Computed values

Calculations on IrTe2 (P-3m1) with r2SCAN yield a superconducting temperature at other mu star (0.10) of 6.2 K and a superconducting temperature at other mu star (0.16) of 3.9 K.
Calculations on orthorhombic W2CoB2 (Immm) with PBEsol+SOC yield a superconducting temperature at other mu star (0.10) of 0.22 K and a superconducting temperature at other mu star (0.16) of 0.00 K.
With r2SCAN, we obtain for orthorhombic Ti2ZnGa3 (Cmmm) a superconducting temperature at other mu star (0.10) of 0.00 K and a superconducting temperature at other mu star (0.16) of 0.00 K.
With r2SCAN, we obtain for tetragonal Nb7Ru (I4/mmm) a superconducting temperature at other mu star (0.10) of 2.3 K and a superconducting temperature at other mu star (0.16) of 0.67 K.
With r2SCAN, we obtain for tetragonal CaNi2As2 (I4/mmm) a superconducting temperature at other mu star (0.10) of 1.3 K and a superconducting temperature at other mu star (0.16) of 0.45 K.
Calculations on ScTe (P63/mmc) with PBEsol+SOC yield a superconducting temperature at other mu star (0.10) of 0.00 K and a superconducting temperature at other mu star (0.16) of 0.00 K.
Calculations on L12 LaSn3 (Pm-3m) with r2SCAN yield a superconducting temperature at other mu star (0.10) of 7.5 K and a superconducting temperature at other mu star (0.16) of 5.4 K.
With PBEsol+SOC, we obtain for ThP (Fm-3m) a superconducting temperature at other mu star (0.10) of 0.13 K and a superconducting temperature at other mu star (0.16) of 0.00 K.